r2SCAN+U+rVV10 run on Br₅CsMnSr [C2/c] finished: energy above the convex hull = 91 meV atom⁻¹, mass per unit volume = 3.60 g/cm3
r2SCAN+U run on Ba₂MnO₆Ta [I4/mmm] finished: energy above the convex hull = 2 meV atom⁻¹, mass per unit volume = 7.48 g/cm3, heat of formation with spin-orbit effects included = -3.075 eV/atom
DFT-r2SCAN run on Rb3NdAc2O6 [C2/m] (remark: 4f levels left out) finished: energy above the convex hull = 4 meV atom⁻¹, mass per unit volume = 6.41 g/cm3
r2SCAN+rVV10 run on Au₃LiTe₄Ti [P-43m] finished: energy above the convex hull = 63 meV atom⁻¹, E_coh per atom = 3.55 eV/atom, mass per unit volume = 7.69 g/cm3, heat of formation with spin-orbit effects included = -0.431 eV/atom
DFT-r2SCAN run on Cu₂In₂S₅Zn [Cm] finished: energy above the convex hull = 12 meV atom⁻¹, E_coh per atom = 3.58 eV/atom, mass per unit volume = 4.63 g/cm3
DFT-r2SCAN run on Au₂F₈Zn [P2₁/c] finished: energy above the convex hull = 0.0 meV atom⁻¹, E_coh per atom = 2.98 eV/atom, mass per unit volume = 6.58 g/cm3, heat of formation with spin-orbit effects included = -1.603 eV/atom
r2SCAN+rVV10 run on Br₆SrTh [C2/m] finished: energy above the convex hull = 69 meV atom⁻¹, E_coh per atom = 4.22 eV/atom, mass per unit volume = 4.43 g/cm3, heat of formation with spin-orbit effects included = -2.073 eV/atom
DFT-r2SCAN run on Li₄S₈ScY₃ [R-3m] finished: energy above the convex hull = 9 meV atom⁻¹, E_coh per atom = 4.98 eV/atom, mass per unit volume = 3.12 g/cm3